Simulation summary

According to PBEsol, Pt1 Rh2 W3 (P4/mmm) has a lowest optical phonon at the zone centre (negative if imaginary) of 83.64 cm⁻¹, a resistivity from phonons at 300 K (in the basal plane) of 10.18 μΩ cm, a resistivity from phonons at 300 K (along c) of 16.30 μΩ cm, an electron-phonon coupling constant λ of 0.328 and an electrons' mean free path at 300 K of 11.57 nm.